DFT results

When ZnGaNbW2O8 [Cmc21] is calculated with HSE, the magnetic moment is 0.00 μB per formula unit.
When CdMnP [P4/nmm] is calculated with PBEsol+SOC (remark: another spin order may be lower), the magnetic moment is 3.21 μB per formula unit.
We ran HSE on MnZnTe2 [R-3m] (remark: another spin order may be lower) and found that its magnetic moment is 4.79 μB per formula unit.
When Mn2ZrO4 [P4122] is calculated with r2SCAN+U, the magnetic moment is 0.00 μB per formula unit.